First-principles data

Cr3Rh (Pm-3n, No. 223), (111) facet, Rh-terminated, with 3 Cr beneath and, on the other side, terminated by 3 Cr, with Rh beneath / r2SCAN / mean surface energy 2.17 J/m² / mean tensile surface stress averaged over directions 0.4 N/m
Zr6RuTe2 (P-62m, No. 189), (11-20) facet, Zr-terminated, with 2 Zr beneath and, on the other side, terminated by 2 Zr, with RuTe2 beneath / r2SCAN / mean surface energy 1.36 J/m² / mean tensile surface stress averaged over directions 0.4 N/m
ordered ScTe0.5S0.5 (R3m, No. 160), (01-15) facet, Sc2S-terminated, with Te beneath and, on the other side, Te-terminated, with Sc2S beneath / r2SCAN / mean surface energy 0.70 J/m² / mean tensile surface stress averaged over directions 1.7 N/m
spinel ZnSc2Se4, (100) facet, terminated by half a layer of Zn, with Sc2Se4 beneath / r2SCAN / mean surface energy 0.53 J/m² / filled surface states above valence top 0.21 eV / mean tensile surface stress averaged over directions 0.1 N/m